First-principles data

According to r2SCAN, the (001) AgRuS2O8 surface [C2/m, #12] (a half layer of Ag termination above O, from the bulk band edges) has a surface electron affinity of 4.17 eV.
At the r2SCAN+rVV10 level, the (0001) surface of 2H-MoS2 [P63/mmc] (ending in S over Mo, from the bulk band edges) shows a surface electron affinity of 4.45 eV. Experiment gives MoS2 (P63/mmc) a surface electron affinity of 4 eV.
At the r2SCAN+D3(BJ)-ATM level, an ultrathin sheet of Mo3WSe4Te4 (remark: doubtful) shows an electron affinity of 4.28 eV.
At the HSE06 level, the (010) SnCdTlKTe4 surface [I222, #23] (slab thickness = 12.6 Å) shows a surface electron affinity of 3.97 eV.
According to PBEsol, a (010)-oriented slab of ytterbium fluoride (YbF3) (≈10-Å-thick layer) (remark: 4f levels left out) has an electron affinity of 2.34 eV.
According to r2SCAN, the (11-20) surface plane of calcium molybdenum oxide (Ca3MoO6) [R-3, #148] (O (out of CaO2) termination above 2 Ca, from the bulk band edges) has a surface electron affinity of 2.11 eV.
At the r2SCAN level, the (010) surface plane of barium platinum titanium oxide (Ba4PtTi2O10) [Cmce, #64] (BaO termination above Ti, from the bulk band edges) shows a surface electron affinity of 0.88 eV.
According to r2SCAN, the (001) surface plane of Ba2InSn intermetallic [P2_1/m, #11] (Ba termination above In, from the bulk band edges) has a surface electron affinity of 1.66 eV.
At the r2SCAN+rVV10 level, the (010) surface of Ba2GeP2 [P21/c] (ending in Ba over Ba and 2 P, from the bulk band edges) shows a surface electron affinity of 1.89 eV.
At the r2SCAN level, the (10-1) surface of Gd(SO4)(OH) [P21/c] (ending in O (out of O4H2) over O (out of GdO), S, O, Gd (out of GdO), O, O3H2 (out of O4H2) and O, from the bulk band edges) shows a surface electron affinity of 3.35 eV.
According to HSE06, the (100) surface plane of barium hafnium arsenide (Ba4HfAs4) [P4_2/nmc, #137] (Ba (out of BaAs) termination above As (out of BaAs) and Ba2HfAs2, from the bulk band edges) has a surface electron affinity of 1.74 eV.
At the HSE06 level, the (10-11) alpha-B6O surface (O termination above 2 B, from the bulk band edges) shows a surface electron affinity of 3.84 eV.